According to r2SCAN+U, monoclinic Ca1 O6 V2 Y1 [P2_1] has a conduction-band effective mass of 4.10 m_e.

At the HSE06 + SOC level, HgGa4As4S [R3m] shows an equilibrium electron-hole pair density of the undoped crystal at 600 K of 3.2e+14 cm⁻³ and an equilibrium electron-hole pair density of the undoped crystal at 900 K of 1.9e+16 cm⁻³.

According to r2SCAN+U, HfVSi2O7 [C2] has an AFM ordering temperature (TN) of 3.2 K, a magnetic ordering temperature in the mean-field approximation of 4.6 K, a Curie–Weiss temperature of -2.5 K, a magnon band width of 1.0 meV, a maximum spin-wave velocity of 0.44 km/s and a smallest spin wave velocity of 0.18 km/s.

According to HSE06 hybrid DFT, the H interstitial in rhombohedral Br1 Cu1 O2 Sr2 [R-3m] has a (+/0) defect level above the top of the valence band of 2.42 eV, a (+/0) defect level below the bottom of the conduction band of 1.77 eV, a (0/-) defect level above the top of the valence band of 2.64 eV and a (0/-) defect level below the bottom of the conduction band of 1.55 eV.

According to r2SCAN+U, triclinic Cr2 Mn1 O6 V1 [P1] has an elastic modulus c24 of 4.2 GPa, an elastic modulus c25 of 2.8 GPa, an elastic modulus c26 of 1.6 GPa, an elastic modulus c34 of -1.8 GPa, an elastic modulus c35 of 2.5 GPa and an elastic modulus c36 of -0.5 GPa.

At the r2SCAN meta-GGA level, orthorhombic Zn1 Zr5 [Cmmm] shows a bare Drude plasma energy of 3.00 eV, a lowest principal unscreened plasma frequency of 2.85 eV, a lowest plasmon energy of 15.83 eV, a LSPR quality factor −ε′/ε″ (λ = 633 nm) of 0.30, a solar absorptance αs (opaque) of 36 % and a visible light transmittance of a 10 nm film of 21 %.

At the DFT (PBEsol) level, hexagonal C2 In1 Nb4 O1 [P-6m2] shows a volume per atom of 13.4 Å³/atom.

According to r2SCAN+rVV10, rhombohedral ordered Cs0.375Rb0.625H [R-3m] has an electron DOS effective mass of 0.50 m_e, an effective density of states in the conduction band at 300 K of 8.9e+18 cm⁻³, a CB1–CB2 separation of 0.33 eV, a hole eff. mass of 0.94 m_e, an effective hole mass for density of states calculations of 0.88 m_e and an effective DOS Nv (T = 300 K) of 2.1e+19 cm⁻³.

According to r2SCAN meta-GGA, monoclinic Cd1 N1 O5 Rb3 [C2/c] has a volume per atom of 19.5 Å³/atom.

According to r2SCAN+U, orthorhombic Cd1 Np1 O4 [Cmmm] has a ΔEf of -2.42 eV atom⁻¹.

According to DFT (PBEsol), monoclinic As3 Cd2 P1 Si2 [C2] has a ΔEf of -0.13 eV atom⁻¹.

According to DFT (PBEsol), P incorporated on the O sublattice (next to 2 Al) in tetragonal Al2 O6 Sr3 [I4/mmm] (site fraction 1/24) has a total spin moment per cell of 1 μB and a maximum site-projected spin moment of 0.387 μB.

At the r2SCAN+rVV10 with HSE06 band edges level, Zr incorporated on the Ge sublattice in triclinic ordered GeSe0.75S0.25 [P-1] (2i Wyckoff site with reduced coordinates (0.24, 0.62, 0.62)) (remark: further charges may be stable) shows a PL band width W(300 K) for electron capture by the +2 state of 0.24 eV.

At the r2SCAN + SOC level, Ba2SiN2 [Cmce] (remark: The undoped crystal's own electrons and holes change the coefficient by 10 μV/K or more up to 10²⁰ per cm³ at 300 K, up to 10²⁰ at 600 K and up to 10²¹ at 900 K, and the second set's often at heavier doping and lower temperature too. Those values, of which some even have their sign reversed, hang on the overlap, and on giving electrons and holes the same relaxation time. r2SCAN can close a real gap) shows an intrinsic c-axis conductivity per unit relaxation time (σc/τ) at T = 300 K of 5.8 ×10¹⁸ per Ω m s, an intrinsic c-axis conductivity per unit relaxation time (σc/τ) at T = 600 K of 9.7 ×10¹⁸ per Ω m s and an intrinsic c-axis conductivity per unit relaxation time (σc/τ) at T = 900 K of 12 ×10¹⁸ per Ω m s.

At the r2SCAN meta-GGA level, the Mössbauer signal from 193Ir nuclei in monoclinic Co2 Ir5 Rh4 [C2/m] shows an average isomer shift relative to Ir metal of 0.48 mm/s.

At the r2SCAN meta-GGA level, orthorhombic Hf1 La2 O4 [Cmce] shows a calculated minimum direct band gap of 0.99 eV.

At the r2SCAN meta-GGA level, tetragonal Ag1 In1 Sc2 [P4/mmm] shows a volume per atom of 21.2 Å³/atom.

At the r2SCAN meta-GGA level, FeCo6Zn [P-6m2] shows a bare Drude plasma energy of 5.36 eV, a lowest principal unscreened plasma frequency of 5.13 eV, a lowest plasmon energy of 12.39 eV, a LSPR quality factor −ε′/ε″ (λ = 633 nm) of 0.23, a solar absorptance αs (opaque) of 30 % and a visible light transmittance of a 10 nm film of 16 %.

At the r2SCAN meta-GGA level, tetragonal La2 O5 S2 Zr2 [I4/mmm] shows a Pugh's ductility index (B/G) of 2.42, a longitudinal sound velocity of 6.25 km/s, a transverse wave speed cT of 3.23 km/s, an average acoustic velocity of 3.61 km/s, a T_Debye of 411 K and a lower limit of lattice thermal conductivity of 1.0 W m-1 K-1.

According to r2SCAN meta-GGA, Fe6CoAl [P4/mmm] has a magnetic moment on the cobalt atom of 2.00 μB and a magnetic moment on the aluminum atom of -0.13 μB.

According to r2SCAN+rVV10, triclinic Re1 Te2 [P-1] has a nearest-neighbour bond length d(Re–Te) of 2.60 Å.

According to r2SCAN meta-GGA, monoclinic Al2 Ga7 Zn2 [C2/m] has an electronic density of states at the Fermi level N(EF) of 0.32 per eV per atom.

At the r2SCAN meta-GGA level, hexagonal In3 Mg2 Ni3 [P6_3/mcm] shows a 450 nm reflectance of 60 %, a 550 nm reflectance of 54 %, a 633 nm reflectance of 64 % and a 650 nm reflectance of 65 %.

According to r2SCAN+rVV10 with HSE06 band edges, a S-site vacancy in bismuthinite (Bi2S3) (Wyckoff position 4c at (0.21, 0.25, 0.31), growth conditions giving the defect its lowest formation energy) (remark: further charges may be stable) has a formation energy (charge +2, Fermi level at VBM) of -1.92 eV, a formation energy (charge +1, Fermi level at VBM) of -0.09 eV and a formation energy (charge 0, Fermi level at VBM) of 1.17 eV.

According to r2SCAN+rVV10, bilayer Nb3TeCl7 (remark: this method failed a lab check: normal stiffness) has an interlayer normal stiffness of 54.3 GPa/nm.

At the r2SCAN meta-GGA level, the beta-PbF2(111) surface (F-terminated, with Pb beneath) shows a displacement of surface fluorine atoms away from the middle of the slab of -0.26 Å.

At the r2SCAN meta-GGA level, orthorhombic Au3 Ba4 Mg1 [Pmm2] shows a ΔEf of -0.58 eV atom⁻¹.

At the r2SCAN+rVV10 level, the monoclinic As1 O16 P3 Sb4(001) surface [Cm] shows a specific surface energy of 0.28 J/m².

According to r2SCAN+rVV10, orthorhombic As1 Cr1 S3 [Pnma] has a shear modulus G of 24.3 GPa, a Young's modulus E of 59.8 GPa, a Poisson coefficient of 0.23, a density of 3.81 g/cm³, a bulk modulus (K) of 32.0 GPa and an AU of 1.8.

At the r2SCAN meta-GGA level, MgIrGa [P-6m2] shows an electronic density of states at the Fermi level N(EF) of 0.29 per eV per atom.

At the HSE06 + SOC level, p-type carriers in monoclinic Ag1 Bi1 S3 Sn1 [P2_1/m] shows a thermopower S with 1e+18 carriers/cm³ at 900 K of 657 μV/K, a thermopower S with 1e+19 carriers/cm³ at 900 K of 479 μV/K, a thermopower S with 1e+20 carriers/cm³ at 900 K of 286 μV/K and a thermopower S with 1e+21 carriers/cm³ at 900 K of 117 μV/K.

At the DFT (PBEsol) level, orthorhombic Nb1 Pd2 [Immm] shows a frequency of the lowest Γ-point optical mode (negative values denote imaginary frequencies) of 137.1 1/cm, a λe-ph of 0.354 and an electronic mean free path ℓ at 300 K of 8.550 nm.